We ran r2SCAN+rVV10 on NaErCl4(100) surface (#13) (terminated by half a layer of Na, with Cl beneath, from the bulk band edges) (remark: 4f levels left out) and found that its valence band maximum below the vacuum level is 6.99 eV. When ZrS(103) surface (#109) (Zr-terminated, with ZrS beneath, from the bulk band edges) is calculated with r2SCAN, the valence band maximum below the vacuum level is 3.74 eV. When Na5WO4N(110) surface (#36) (NaO-terminated, with NaO and NaWO beneath, from the bulk band edges) is calculated with r2SCAN, the valence band maximum below the vacuum level is 4.66 eV. When SrPO3F(001) surface (#14) (10.3 Å slab) is calculated with r2SCAN+D3(BJ)-ATM, the valence band maximum below the vacuum level is 7.11 eV.